{"formula": "Ca4NTe2", "sg": "I4/mmm", "xc": "r2SCAN+rVV10", "average QTAIM atomic volume of Ca [Å3]": 14.6, "average QTAIM atomic volume of N [Å3]": 18.8, "average QTAIM atomic volume of Te [Å3]": 50.9}
{"formula": "La3RuAu", "sg": "Pnma", "xc": "r2SCAN", "average QTAIM atomic volume of La [Å3]": 26.0, "average QTAIM atomic volume of Ru [Å3]": 30.1, "average QTAIM atomic volume of Au [Å3]": 36.6}
{"formula": "AlMgH5", "sg": "C2221", "xc": "r2SCAN", "average QTAIM atomic volume of Mg [Å3]": 5.9, "average QTAIM atomic volume of Al [Å3]": 4.5, "average QTAIM atomic volume of H [Å3]": 10.4}
{"formula": "Al6PdSc2", "sg": "P-3m1", "xc": "r2SCAN", "average QTAIM atomic volume of Sc [Å3]": 12.5, "average QTAIM atomic volume of Pd [Å3]": 29.5, "average QTAIM atomic volume of Al [Å3]": 17.2}
{"formula": "LaAg2SnSi", "sg": "I4mm", "xc": "r2SCAN", "average QTAIM atomic volume of La [Å3]": 23.4, "average QTAIM atomic volume of Ag [Å3]": 20.7, "average QTAIM atomic volume of Sn [Å3]": 26.0, "average QTAIM atomic volume of Si [Å3]": 19.8}
{"formula": "Ce3SiN5", "sg": "I4/mcm", "xc": "r2SCAN", "average QTAIM atomic volume of Ce [Å3]": 16.2, "average QTAIM atomic volume of Si [Å3]": 3.3, "average QTAIM atomic volume of N [Å3]": 13.6}
{"formula": "Nb3Ta13", "sg": "Amm2", "xc": "r2SCAN", "average QTAIM atomic volume of Ta [Å3]": 18.3, "average QTAIM atomic volume of Nb [Å3]": 17.0}
{"formula": "YNa2IO6", "sg": "P21/c", "xc": "r2SCAN", "average QTAIM atomic volume of Na [Å3]": 8.3, "average QTAIM atomic volume of Y [Å3]": 12.3, "average QTAIM atomic volume of I [Å3]": 8.2, "average QTAIM atomic volume of O [Å3]": 14.8}
{"formula": "Ba3RhAu2", "sg": "Pnma", "xc": "r2SCAN", "average QTAIM atomic volume of Ba [Å3]": 30.4, "average QTAIM atomic volume of Rh [Å3]": 27.2, "average QTAIM atomic volume of Au [Å3]": 38.1}
{"formula": "PtY8", "sg": "P-62m", "xc": "r2SCAN", "average QTAIM atomic volume of Y [Å3]": 29.6, "average QTAIM atomic volume of Pt [Å3]": 37.3}
{"formula": "In2RhBa8", "sg": "C2/m", "xc": "r2SCAN", "average QTAIM atomic volume of Ba [Å3]": 37.3, "average QTAIM atomic volume of Rh [Å3]": 48.5, "average QTAIM atomic volume of In [Å3]": 63.1}
{"formula": "VTiCuS4", "sg": "Pmma", "xc": "r2SCAN", "average QTAIM atomic volume of Cu [Å3]": 13.2, "average QTAIM atomic volume of Ti [Å3]": 8.9, "average QTAIM atomic volume of V [Å3]": 9.6, "average QTAIM atomic volume of S [Å3]": 22.7}